{"compound": "AlTa(PO4)2(SO4)", "space_group": "Cc", "method": "r²SCAN", "static dielectric constant κ": 8}
{"compound": "Ba2HfZrO6", "space_group": "P4/mmm", "system": "(001) plane strained biaxially by -1.6%", "method": "DD-RSH-CAM", "calculated E_g (direct) [eV]": 5.982}
{"compound": "Ga2AlP2Sb", "space_group": "Imm2", "method": "MACE-MPA-0 (machine-learned potential)", "Debye temperature from elastic wave velocities [K]": 348.0}
{"compound": "Cr0.5V0.5B", "space_group": "Cmcm", "system": "random alloy", "method": "r²SCAN", "enthalpy of mixing [meV per atom]": 2.1, "regular-solution interaction parameter [eV per shared site]": 0.017, "mass per unit volume [g cm⁻³]": 6.02, "relative excess volume V^E/V_Vegard [%]": -0.3}
{"compound": "4H-SiC", "system": "V_Si-Al_Si pair", "method": "HSE", "remark": "Al_Si–v_Si can rearrange into a lower defect; another spin is within 0.1 eV", "total magnetic moment in charge state -3 [μB]": 2}
{"compound": "Mo2CdC", "space_group": "P63/mmc", "method": "r²SCAN", "ρ_ph(300 K) along the best-conducting direction (r2SCAN, SOC-corrected where applicable) [μΩ cm]": 36.52}
{"compound": "amorphous Zn80Sn20 oxide", "method": "r2SCAN+rVV10", "remark": "a learned potential made the glass; this method failed its lab check; its conductivities tend to be low", "AF thermal conductivity at 600 K [W/m·K]": 0.871}
{"compound": "FeCo3Pd3", "space_group": "Cm", "method": "PBEsol+DMFT", "calculated band gap [eV]": 0.0}
{"compound": "W2Ta3Ni", "space_group": "Cm", "method": "r2SCAN+rVV10", "ΔE_f [eV/atom]": 0.2}
{"compound": "Zr2CoIr3In2", "space_group": "C222", "system": "(010) plane strained biaxially by +2%", "method": "r²SCAN", "minimum optical phonon frequency ω_min at the Γ point (imaginary modes negative) [cm^-1]": 47.79}
{"compound": "TiV", "space_group": "Pm", "method": "r²SCAN", "modulus of elasticity in shear [GPa]": 44.7, "Young's modulus E [GPa]": 118, "transverse contraction ratio": 0.32, "mass per unit volume [g cm⁻³]": 5.15, "bulk modulus [GPa]": 110, "universal anisotropy index A^U": 0.10}
{"compound": "La2ReO5", "space_group": "I4/m", "method": "r2SCAN + spin-orbit coupling", "remark": "The undoped crystal's own electrons and holes change the coefficient by 10 μV/K or more up to 10¹⁹ per cm³ at 900 K, and the second set's often at heavier doping and lower temperature too. Those values hang on the gap, and on giving electrons and holes the same relaxation time. r2SCAN usually makes a gap too narrow. HSE06 gives these bands a gap of 1.98 eV", "600 K intrinsic carrier concentration [per cm³]": 2.1e+16, "900 K intrinsic carrier concentration [per cm³]": 1.3e+18}
{"compound": "SrHfTeO6", "space_group": "P-31c", "system": "holes", "method": "r2SCAN + spin-orbit coupling", "thermoelectric power at 900 K and a carrier density of 1e+18 cm⁻³ [μV/K]": 835, "thermoelectric power at 900 K and a carrier density of 1e+19 cm⁻³ [μV/K]": 637, "thermoelectric power at 900 K and a carrier density of 1e+20 cm⁻³ [μV/K]": 439, "thermoelectric power at 900 K and a carrier density of 1e+21 cm⁻³ [μV/K]": 242}
{"compound": "Cs4HTeCl", "space_group": "I4mm", "method": "r2SCAN+rVV10 shifted to the HSE06 gap", "n(0)": 1.84, "optical dielectric constant": 3.38, "refractive index at 589 nm": 1.93, "Δn(λ → ∞)": 0.012, "Δn(589 nm)": 0.009, "Abbe number (ν_d)": 10}
{"compound": "Cu3InGa2Te6", "space_group": "Cm", "method": "PET-OMAD-S (machine-learned potential)", "Voigt–Reuss–Hill shear modulus [GPa]": 19.06, "aggregate Young's modulus Y (VRH) [GPa]": 50.67, "frequency of the highest optical mode at Γ in the computed cell [cm^-1]": 227.7, "mixing enthalpy with respect to R3m CuGaTe2 and R3m CuInTe2 [meV per atom]": -0.763, "ν_H": 0.330, "speed of sound (longitudinal, polycrystalline) [km s⁻¹]": 3.533}
{"compound": "cubic perovskite SrCrO3", "method": "r2SCAN+DMFT at 600 K", "magnetic-ion share of the DMFT DOS at the gap edge where that share is smaller (0 if gapless or if a wide band sets the gap) [%]": 0.00}
{"compound": "Mg31ZnO32", "space_group": "Pm-3m", "method": "r²SCAN", "Mg-projected ⟨ω_ph⟩ [cm^-1]": 352, "Zn-projected ⟨ω_ph⟩ [cm^-1]": 185, "O-projected ⟨ω_ph⟩ [cm^-1]": 449}
{"compound": "YRu2Ge2", "space_group": "I4/mmm", "system": "(100) surface, 4.2 Å film", "method": "r²SCAN", "WF [eV]": 4.5}
{"compound": "C6F4I2", "space_group": "P21/c", "method": "rVV10", "electron effective mass m* [m0]": 0.63}
{"compound": "SrAgAs", "space_group": "P6_3/mmc", "system": "300 K", "method": "r²SCAN", "cubic anharmonicity of the forces at classical thermal amplitudes as a percentage of the harmonic term": 22, "percentage share of four-phonon interactions in the scattering of heat-conducting phonons": 14, "percentage of κ_lat carried by phonon coherences": 3}
{"compound": "CdAmTiSbO7", "space_group": "Imma", "method": "r²SCAN", "E_hull [meV per atom]": 0.0, "E_coh [eV/atom]": 5.26, "mass per unit volume [g cm⁻³]": 7.75, "ΔE_f with SOC [eV/atom]": -2.491}
{"compound": "MgGeSe2", "space_group": "P-3m1", "method": "r²SCAN", "E_hull [meV per atom]": 142, "E_coh [eV/atom]": 3.39, "mass per unit volume [g cm⁻³]": 4.82}
{"compound": "ZrPd7Al2", "space_group": "I4/mmm", "method": "r²SCAN", "interband imaginary permittivity ε″ at 0.5 eV": 25, "interband imaginary permittivity ε″ at 0.75 eV": 22, "interband imaginary permittivity ε″ at 1 eV": 26, "interband imaginary permittivity ε″ at 1.25 eV": 19, "interband imaginary permittivity ε″ at 1.5 eV": 41, "interband imaginary permittivity ε″ at 2 eV": 32}
{"compound": "VCr2", "space_group": "I4/mmm", "method": "r²SCAN", "ΔE_f [eV/atom]": 0.1}